DFT results

Q: What does r2SCAN+SOC give for TaNiB2 in No. 62 (remark: The undoped crystal's own electrons and holes change the coefficient by 10 μV/K or more up to 10²¹ per cm³ at 300 K, up to 10²¹ at 600 K and up to 10²¹ at 900 K, and the second set's often at heavier doping and lower temperature too. Those values hang on the overlap, and on giving electrons and holes the same relaxation time. r2SCAN can close a real gap. HSE06 gives these bands no gap)?
A: The intrinsic a-axis thermopower at 300 K is -1 uV/K, the intrinsic a-axis thermopower at 600 K is -2 uV/K, the intrinsic a-axis thermopower at 900 K is -5 uV/K, the intrinsic Seebeck coefficient along the b axis at 300 K is 1 uV/K, the intrinsic Seebeck coefficient along the b axis at 600 K is 4 uV/K and the intrinsic Seebeck coefficient along the b axis at 900 K is 7 uV/K.

Task: estimate the r2SCAN+SOC result for Ag3AsO4 in P-43n (remark: The undoped crystal's own electrons and holes change the coefficient by 10 μV/K or more up to 10²⁰ per cm³ at 300 K, up to 10²⁰ at 600 K and up to 10²¹ at 900 K, and the second set's often at heavier doping and lower temperature too. Those values, of which some even have their sign reversed, hang on the gap, and on giving electrons and holes the same relaxation time. r2SCAN usually makes a gap too narrow. HSE06 gives these bands a gap of 1.23 eV).
Answer: Seebeck coefficient α at 300 K without doping -94 uV/K, Seebeck coefficient α at 600 K without doping -82 uV/K and Seebeck coefficient α at 900 K without doping -88 uV/K

Q: What does HSE06+SOC give for silicon(II) sulfide in No. 36?
A: The intrinsic a-axis thermopower at 600 K is -555 uV/K, the intrinsic a-axis thermopower at 900 K is -375 uV/K, the intrinsic Seebeck coefficient along the b axis at 600 K is 589 uV/K, the intrinsic Seebeck coefficient along the b axis at 900 K is 465 uV/K, the intrinsic Seebeck coefficient along the c axis at 600 K is -150 uV/K and the intrinsic Seebeck coefficient along the c axis at 900 K is -129 uV/K.

Q: What does r2SCAN+SOC give for AlGeP in No. 156 (remark: The undoped crystal's own electrons and holes change the coefficient by 10 μV/K or more up to 10¹⁸ per cm³ at 900 K, and the second set's often at heavier doping and lower temperature too. Those values hang on the gap, and on giving electrons and holes the same relaxation time. r2SCAN usually makes a gap too narrow. HSE06 gives these bands a gap of 1.20 eV)?
A: The intrinsic a-axis thermopower at 600 K is 130 uV/K, the intrinsic a-axis thermopower at 900 K is 42 uV/K, the intrinsic Seebeck coefficient along the c axis at 600 K is -954 uV/K and the intrinsic Seebeck coefficient along the c axis at 900 K is -718 uV/K.

Q: What does HSE06+SOC give for Ba5BiSbO2 in No. 123?
A: The intrinsic a-axis thermopower at 300 K is 400 uV/K, the intrinsic a-axis thermopower at 600 K is 190 uV/K, the intrinsic a-axis thermopower at 900 K is 103 uV/K, the intrinsic Seebeck coefficient along the c axis at 300 K is -592 uV/K, the intrinsic Seebeck coefficient along the c axis at 600 K is -281 uV/K and the intrinsic Seebeck coefficient along the c axis at 900 K is -200 uV/K.

Task: estimate the HSE06+SOC result for CaPtGe2 in Immm.
Answer: Seebeck coefficient α at 300 K without doping -3 uV/K, Seebeck coefficient α at 600 K without doping -6 uV/K and Seebeck coefficient α at 900 K without doping -9 uV/K

Task: estimate the r2SCAN+SOC result for La4N2Se2S in No. 12 (remark: The undoped crystal's own electrons and holes change the coefficient by 10 μV/K or more up to 10¹⁸ per cm³ at 900 K, and the second set's often at heavier doping and lower temperature too. Those values hang on the gap, and on giving electrons and holes the same relaxation time. r2SCAN usually makes a gap too narrow. HSE06 gives these bands a gap of 1.62 eV).
Answer: Seebeck coefficient α at 900 K without doping -104 uV/K

Q: What does r2SCAN+SOC give for CaSc2Se4 in No. 10 (remark: The undoped crystal's own electrons and holes change the coefficient by 10 μV/K or more up to 10¹⁸ per cm³ at 900 K, and the second set's often at heavier doping and lower temperature too. Those values hang on the gap, and on giving electrons and holes the same relaxation time. r2SCAN usually makes a gap too narrow. HSE06 gives these bands a gap of 1.42 eV)?
A: The thermopower S (undoped, best-conducting direction, 600 K) is -215 uV/K, the thermopower S (undoped, best-conducting direction, 900 K) is -179 uV/K, the Seebeck coefficient S of the undoped material at 600 K along the axis of second-highest conductivity is 121 uV/K, the Seebeck coefficient S of the undoped material at 900 K along the axis of second-highest conductivity is 24 uV/K, the intrinsic thermopower along the third most conductive direction at 600 K is 25 uV/K and the intrinsic thermopower along the third most conductive direction at 900 K is -55 uV/K.

Q: What does r2SCAN+SOC give for NaPd3Si2 in No. 44 (remark: The undoped crystal's own electrons and holes change the coefficient by 10 μV/K or more up to 10²¹ per cm³ at 300 K, up to 10²¹ at 600 K and up to 10²¹ at 900 K, and the second set's often at heavier doping and lower temperature too. Those values, of which some even have their sign reversed, hang on the overlap, and on giving electrons and holes the same relaxation time. HSE06 gives these bands no gap)?
A: The intrinsic a-axis thermopower at 300 K is -17 uV/K, the intrinsic a-axis thermopower at 600 K is -32 uV/K, the intrinsic a-axis thermopower at 900 K is -40 uV/K, the intrinsic Seebeck coefficient along the b axis at 300 K is -10 uV/K, the intrinsic Seebeck coefficient along the b axis at 600 K is -16 uV/K and the intrinsic Seebeck coefficient along the b axis at 900 K is -22 uV/K.

Q: What does r2SCAN+SOC give for CoSi3P3 in No. 4 (remark: The undoped crystal's own electrons and holes change the coefficient by 10 μV/K or more up to 10¹⁸ per cm³ at 900 K, and the second set's often at heavier doping and lower temperature too. Those values hang on the gap, and on giving electrons and holes the same relaxation time. r2SCAN usually makes a gap too narrow)?
A: The thermopower S (undoped, best-conducting direction, 900 K) is -500 uV/K, the Seebeck coefficient S of the undoped material at 900 K along the axis of second-highest conductivity is -370 uV/K and the intrinsic thermopower along the third most conductive direction at 900 K is -321 uV/K.

Q: What does r2SCAN+SOC give for CuHg2GaS4 in No. 82 (remark: The undoped crystal's own electrons and holes change the coefficient by 10 μV/K or more up to 10¹⁸ per cm³ at 300 K, up to 10²⁰ at 600 K and up to 10²⁰ at 900 K, and the second set's often at heavier doping and lower temperature too. Those values, of which some even have their sign reversed, hang on the gap, and on giving electrons and holes the same relaxation time. r2SCAN usually makes a gap too narrow. HSE06 gives these bands a gap of 0.97 eV)?
A: The Seebeck coefficient α at 300 K without doping is -215 uV/K, the Seebeck coefficient α at 600 K without doping is -116 uV/K and the Seebeck coefficient α at 900 K without doping is -92 uV/K.

Task: estimate the r2SCAN+SOC result for Cu2MgS2 in No. 164.
Answer: Seebeck coefficient α at 900 K without doping -548 uV/K